Calculations on ZrRuSi (zirconium ruthenium silicide) (space group Pnma, No. 62) with r2SCAN meta-GGA yield a cell volume of 193.4 Å³ and a number of atoms in the cell of 12.
Calculations on the Mg-Zr-Pd-Pt compound Mg<sub>4</sub>Zr<sub>4</sub>Pd<sub>7</sub>Pt (space group Cm, No. 8) with DFT (PBEsol) yield a cell volume of 560.8 Å³, a number of atoms in the cell of 32 and a volume per atom of 17.53 Å³.
With PBEsol+D3(BJ), we obtain for InGa<sub>3</sub>N<sub>4</sub> (indium gallium nitride) (space group Pmm2, No. 25) a cell volume of 99.60 Å³ and a number of formula units Z of 1.
With PET-OMAD-S (machine-learned potential), we obtain for NbSi (space group Fm-3m) a cell volume of 132.6 Å³, a number of formula units Z of 4 and a volume per atom of 16.57 Å³.
Calculations on HfZrO4 (space group P-1) with r2SCAN meta-GGA yield a cell volume of 139.7 Å³, a number of atoms in the cell of 12 and a volume per atom of 11.64 Å³.
Calculations on InSbSnS (space group R3m) with DFT (PBEsol) yield a cell volume (hexagonal axes) of 357.2 Å³ and a number of formula units Z of 3.
Calculations on PbO<sub>2</sub> (lead oxide) (space group P2/m, No. 10) with r2SCAN meta-GGA yield a cell volume (Z = 11) of 487.7 Å³.
Calculations on the Ca-Cd compound Ca<sub>5</sub>Cd (space group C2/m, No. 12) with r2SCAN+SOC yield a cell volume (12 atoms) of 457.1 Å³.
With DFT (PBEsol), we obtain for ordered RbNaSe<sub>0.5</sub>Te<sub>0.5</sub> (space group P4mm, No. 99) a cell volume of 199.4 Å³ and a number of atoms in the cell of 6.
With r2SCAN meta-GGA, we obtain for In<sub>5</sub>Ge (indium germanide) (space group Cmmm, No. 65) a cell volume (12 atoms) of 305.6 Å³.
Calculations on ScV6Ge6 (space group P6/mmm) with r2SCAN meta-GGA yield a cell volume (13 atoms) of 194.7 Å³ and a volume per atom of 14.98 Å³.
Calculations on MgTe (space group F-43m) with PET-OMAD-S (machine-learned potential) yield a cell volume (Z = 4) of 266.8 Å³.
With rVV10, we obtain for MoS<sub>2</sub> (molybdenum sulfide) (space group R-3m, No. 166) a cell volume (hexagonal axes) of 165.4 Å³ and a number of atoms in the cell of 9.
With r2SCAN+rVV10, we obtain for MgGa<sub>2</sub>S<sub>4</sub> (magnesium gallium sulfide) (space group I-4, No. 82) a cell volume of 305.8 Å³ and a number of atoms in the cell of 14.
Calculations on AuTeH (space group P-1, No. 2) with SCAN+rVV10 yield a cell volume of 142.4 Å³ and a number of atoms in the cell of 6.
Calculations on B2 HfIr with rVV10 yield a cell volume of 36.33 Å³ and a number of atoms in the cell of 2.
Calculations on BaLa<sub>2</sub>O<sub>3</sub> (barium lanthanum oxide) (space group P-3m1, No. 164) with MACE-MPA-0 (machine-learned potential) yield a cell volume of 109.4 Å³ and a number of atoms in the cell of 6.
With r2SCAN+rVV10, we obtain for Mn<sub>2</sub>HfSe<sub>4</sub> (manganese hafnium selenide) (space group P2<sub>1</sub>/m, No. 11) a cell volume of 921.9 Å³ and a number of atoms in the cell of 42.
Calculations on Mg<sub>4</sub>CdZnO<sub>6</sub> (magnesium cadmium zinc oxide) (space group P2/m, No. 10) with PBEsol+D3(BJ) yield a cell volume (Z = 1) of 118.7 Å³.
With PET-OMat-S (machine-learned potential), we obtain for the W-Al compound W<sub>2</sub>Al<sub>5</sub> (space group P4/mbm, No. 127) a cell volume of 229.5 Å³ and a number of formula units Z of 2.
Calculations on Ni2AuZn (space group I4/mmm) with DFT (PBEsol) yield a cell volume of 101.3 Å³, a number of formula units Z of 2 and a volume per atom of 12.67 Å³.
Calculations on SrPbTi2O6 (space group Pmm2) with DFT (PBE) yield a cell volume (10 atoms) of 138.9 Å³.
With DFT (PBE), we obtain for Mo2CoS4 (space group C2/m) a cell volume of 213.2 Å³ and a number of atoms in the cell of 14.
Calculations on Ti<sub>2</sub>CoSb (titanium cobalt antimonide) (space group P2<sub>1</sub>/m, No. 11) with r2SCAN meta-GGA yield a cell volume of 135.7 Å³ and a number of formula units Z of 2.
Calculations on Sr<sub>2</sub>P (strontium phosphide) (space group R-3m, No. 166) with r2SCAN meta-GGA yield a cell volume (hexagonal axes, 9 atoms) of 374.0 Å³.
With r2SCAN meta-GGA, we obtain for trigonal Y2AsBr2 (space group P-3m1) a cell volume (5 atoms) of 145.3 Å³ and a volume per atom of 29.06 Å³.
Calculations on the La-Pt-Al compound LaPt<sub>2</sub>Al (space group R-3m, No. 166) with r2SCAN meta-GGA yield a cell volume (hexagonal axes, 12 atoms) of 251.0 Å³.
Calculations on SrCaF<sub>4</sub> (strontium calcium fluoride) (space group R-3m, No. 166) with r2SCAN meta-GGA yield a cell volume (hexagonal axes) of 266.2 Å³ and a number of formula units Z of 3.
Calculations on SiSn (space group Pmma, No. 51) with HSE06 hybrid DFT yield a cell volume of 107.2 Å³ and a number of formula units Z of 2.
With r2SCAN meta-GGA, we obtain for SrNi<sub>4</sub>P<sub>2</sub> (strontium nickel phosphide) (space group P4<sub>2</sub>/mnm, No. 136) a cell volume (14 atoms) of 189.0 Å³.
With r2SCAN+rVV10, we obtain for rhombohedral RbK2Au3Sb2 (space group R-3m) a cell volume (hexagonal axes) of 722.2 Å³, a number of atoms in the cell of 24 and a volume per atom of 30.09 Å³.
With PBE+D3(BJ), we obtain for GeMgO<sub>2</sub> (space group P2<sub>1</sub>/m, No. 11) a cell volume of 109.6 Å³, a number of atoms in the cell of 8 and a volume per atom of 13.70 Å³.